Calculated properties

At the r2SCAN+rVV10 level, a film of hexagonal NbN (10-10) on cubic CoSi (100) shows an ideal work of separation of 2.02 J m-2, a shortest film–substrate distance of 1.79 Å and a V_CPD of 1.01 eV.
At the r2SCAN meta-GGA level, Mg6Ge2Si [Immm, no. 71] (temperature: 600 K) shows an upper cut-off frequency enclosing 50% of the integrated spectral thermal conductivity κ(ω) for 100 nm grains of 95 cm^-1 and an upper cut-off frequency enclosing 90% of the integrated spectral thermal conductivity κ(ω) for 100 nm grains of 223 cm^-1.